Simulation summary

PBEsol run on KAuSe (Cmcm) finished: hole eff. mass (directional harmonic avg.) = 0.721 m_0
r2SCAN run on K4ZnSi2O7 (P-1) finished: formation energy relative to the convex hull = 74 meV atom⁻¹, atomization energy per atom = 4.79 eV/atom, volumetric mass density = 2.77 g/cc
r2SCAN run on Ta2NiZn3 (P6_3/mmc) finished: cell volume per atom = 14.1 Å³ per atom
r2SCAN with HSE06 band edges run on TaRuAs (F-43m), O_{As} center, in the growth that favours it most finished: formation energy (charge 0, Fermi level at VBM) = 6.00 eV, formation energy (charge -2, Fermi level at VBM) = 7.34 eV, formation energy (charge -3, Fermi level at VBM) = 8.46 eV
rVV10 run on Sb4Se4BrCl3 (Cm) finished: cell volume per atom = 29.2 Å³ per atom
r2SCAN run on La3Co (P6_3/mcm) finished: distance between the nearest lanthanum and cobalt atoms = 2.77 Å
r2SCAN+rVV10 run on CsAgBiBr6 (C2) finished: formation energy relative to the convex hull = 82 meV atom⁻¹, atomization energy per atom = 2.60 eV/atom, volumetric mass density = 4.34 g/cc, formation energy with SOC = -0.851 eV/atom
r2SCAN+rVV10 run on La3IrBr3 (I4_132), 193Ir Mössbauer spectrum finished: iridium isomer shift referenced to metallic iridium = 3.77 mm/s
r2SCAN+rVV10 run on Rb2CoSe2 (Ibam) finished: distance between the nearest cobalt and selenium atoms = 2.45 Å, distance between the nearest rubidium and selenium atoms = 3.45 Å
PET-OMat-S (machine-learned potential) run on TiAu2Al (P6_3/mmc) finished: lowest Γ-point phonon frequency excluding acoustic modes (imaginary reported as negative) = 41.45 1/cm
MACE-MPA-0+D3(BJ) (machine-learned potential) run on Hf2SnS4Se2 (P-3m1) finished: lowest Γ-point phonon frequency excluding acoustic modes (imaginary reported as negative) = 17.14 1/cm
r2SCAN+rVV10 with HSE06 band edges run on I4/mmm SrGa4(112) on R3m RbIO3(11-20) (remark: this method failed a lab check: a barrier's change between two metals on one substrate) finished: n-type Schottky barrier height = 0.62 eV, p-type Schottky barrier height = 2.97 eV
r2SCAN run on Nd(SO4)Cl (P21/c) finished: effective mass of electrons = 1.50 m_0
the RPA on the volume (on r2SCAN's orbitals) run on Sr(OH)2·H2O (Pmc2_1) finished: equilibrium volume V0 within the random phase approximation (RPA) = 9.37 Å³ per atom
r2SCAN+rVV10 run on AgHgSbSe2 (P2_1/m) finished: effective hole mass along a direction tilted 16° from the normal to the a–b plane = 0.18 m_0, hole effective mass along b = 0.42 m_0, effective hole mass along a direction 16° from the a axis = 0.92 m_0
r2SCAN run on Ti4ZrMo3C4 (R3m) finished: enthalpy of formation = -0.50 eV/atom
r2SCAN run on LaPt4B (P6/mmm) finished: cell volume per atom = 16.7 Å³ per atom
r2SCAN with HSE06 band edges run on SrCuAs (P6_3/mmc), H_{i} center finished: charge-state transition level (1−/0) referenced to the VBM = 0.01 eV, charge-state transition level (1−/0) under the CBM = 0.53 eV
r2SCAN run on Mg6Ga2Al (C2/m) finished: elastic modulus c11 = 75.4 GPa, elastic modulus c12 = 37.5 GPa, elastic modulus c13 = 34.2 GPa, elastic modulus c22 = 75.6 GPa, elastic modulus c23 = 34.7 GPa, elastic modulus c33 = 79.2 GPa
r2SCAN+D3(BJ) run on Sn3S2Te4 (P3m1) finished: cell volume per atom = 29.2 Å³ per atom
r2SCAN run on Li4RuH6 (R-3c), at 300 K finished: phononic part of the thermal conductivity = 3.5 W m⁻¹ K⁻¹, lattice contribution to thermal conductivity in the isotopically pure limit = 3.5 W m⁻¹ K⁻¹, phonon thermal conductivity κph in grains of size 100 nm = 3.0 W m⁻¹ K⁻¹, thermal diffusivity α (lattice only) = 1.3 mm²/s, ρc_v = 2.62 MJ/(m³ K)
r2SCAN run on AgAu3Zn2 (Cmmm) finished: principal component of the electric field gradient at the silver site = 2.45 ×10²¹ V/m², Ag-site field-gradient asymmetry parameter = 0.67, principal component of the electric field gradient at the zinc site = -1.35 ×10²¹ V/m², Zn-site field-gradient asymmetry parameter = 0.79, Zn quadrupolar coupling magnitude = 3.99 MHz, frequency of the uppermost Zn NQR line = 1.09 MHz
TASK run on Au2SbAsS4 (P1), -3% biaxial strain in the (010) plane finished: computed smallest direct gap = 2.253 eV
r2SCAN+U run on LiGaUCl6 (P-31c) finished: enthalpy of formation = -1.78 eV/atom
r2SCAN run on Mg2HfIn3 (Cmmm) finished: average QTAIM charge of Mg = 1.49 e, average QTAIM charge of Hf = 0.66 e, average QTAIM charge of In = -1.21 e
r2SCAN run on BiMgRuO6 (P-31c) finished: effective mass of electrons = 1.70 m_0
r2SCAN+rVV10 with HSE06 band edges run on film of IrAs3(100) (Im-3) on ZnGa2O4(100) (Fd-3m) finished: VBO (film − the substrate) = 3.86 eV, CBO (film − the substrate) = 0.17 eV
r2SCAN run on MnNiPdAl (F-43m) finished: Mn 3d PDOS at EF (states/eV/Mn atom) = 0.28, Ni 3d PDOS at EF (states/eV/Ni atom) = 0.81, Pd 4d PDOS at EF (states/eV/Pd atom) = 0.30, Al 3p PDOS at EF (states/eV/Al atom) = 0.44
HSE12 run on LaNiAs2 (P4/nmm), (100) surface, 7.9 Å film finished: D(E) averaged from about 0.2 eV below to about 0.2 eV above EF = 0.336 states/eV per atom
r2SCAN run on Y2FeGa (P4/mmm) finished: computed band gap Eg = 0.00 eV
r2SCAN run on BaLaCu4 (P6/mmm) finished: volumetric mass density = 6.50 g/cc, ΔE vs. competing phases = 30 meV atom⁻¹, atomization energy per atom = 3.68 eV/atom, DOS at EF = 0.63 per eV per atom
r2SCAN run on Fe5CoGa2 (Pbam) finished: cell volume per atom = 12.1 Å³ per atom